* GaNb3(PO4)6 (R3): r²SCAN splitting of the top two valence bands 0.00 eV
* LaMgRh2Si2 (P-3m1): r²SCAN magnitude of e²qQ/h at the Mg site 11.4 MHz, frequency of the uppermost Mg NQR line 3.41 MHz, electric field gradient Vzz at Rh 2.16 ×10²¹ V/m², Rh quadrupolar asymmetry parameter ηQ 0.00, electric field gradient Vzz at Si -1.15 ×10²¹ V/m², Si quadrupolar asymmetry parameter ηQ 0.00
* SrHfSi2O7 (C2): r²SCAN powder SHG coefficient 1.00 pm/V, largest second-harmonic generation d coefficient for all-parallel polarisations 1.36 pm/V, nonlinear optical Miller delta δM 0.104 pm/V
* Sr2Au3Bi (Fmmm): r²SCAN bulk modulus B0 51 GPa
* ZnGa2O4 (Imma), Ga-site Mg, site 4a at 0 0 0: r2SCAN with HSE06 band edges (remark: further charges may be stable) unpaired-electron count n_unp at a net charge of 0 1, unpaired-electron count n_unp at a net charge of -1 0.00
* HfZrP (Pnma): r²SCAN number of electrons in occupied 5d states per Hf atom 3.2, centre of gravity of the occupied Hf 5d states with respect to the Fermi energy -2.04 eV, number of electrons in occupied 4d states per Zr atom 3.1, centre of gravity of the occupied Zr 4d states with respect to the Fermi energy -1.90 eV, number of electrons in occupied 3p states per P atom 3.7, centre of gravity of the occupied P 3p states with respect to the Fermi energy -4.12 eV
* Ba3ThSe7 (Imm2): r2SCAN+SOC (remark: The undoped crystal's own electrons and holes change the coefficient by 10 μV/K or more up to 10¹⁹ per cm³ at 900 K, and the second set's often at heavier doping and lower temperature too. Those values hang on the gap, and on giving electrons and holes the same relaxation time. r2SCAN usually makes a gap too narrow. HSE06 gives these bands a gap of 1.72 eV) intrinsic electrical conductivity in the a direction divided by the relaxation time at 600 K 0.00053 ×10¹⁸ per Ω m s, intrinsic electrical conductivity in the a direction divided by the relaxation time at 900 K 0.043 ×10¹⁸ per Ω m s, ratio of b-axis electrical conductivity to relaxation time at 600 K without doping 4.9e-05 ×10¹⁸ per Ω m s, ratio of b-axis electrical conductivity to relaxation time at 900 K without doping 0.0026 ×10¹⁸ per Ω m s, intrinsic electrical conductivity in the c direction divided by the relaxation time at 600 K 7e-05 ×10¹⁸ per Ω m s, intrinsic electrical conductivity in the c direction divided by the relaxation time at 900 K 0.0045 ×10¹⁸ per Ω m s
* MoNi3 (Pmmm): GGA-PBEsol bulk modulus B0 249 GPa
* RhTeCl (C2/m), nanosheet, 1 layer: MACE-MPA-0+D3(BJ) (machine-learned potential) cleaving energy 0.5 J m⁻²
* HgGa4As4S (R3m): GGA-PBEsol lowest optical phonon frequency at Γ (imaginary shown as negative) 27.05 cm-1, average lattice thermal conductivity at room temperature 5.909 W/m·K, 300 K lattice thermal conductivity (LTC) transverse to the c axis 7.859 W/m·K, mean κ_lat of the monoisotopic crystal at room temperature 5.977 W/m·K
* RbKSbF5 (Cmcm): r2SCAN+rVV10 stiffness matrix element C11 61.4 GPa, stiffness matrix element C12 14.2 GPa, stiffness matrix element C13 30.0 GPa, stiffness matrix element C22 34.3 GPa, stiffness matrix element C23 18.2 GPa, stiffness matrix element C33 60.8 GPa
* CuC4N2H4Cl2 (C2/m): r2SCAN+rVV10 Neel temperature 9.2 K, magnetic transition temperature (MFA) 23 K, Curie–Weiss θ -23 K, magnon bandwidth 12 meV, max. magnon speed 7.3 km/s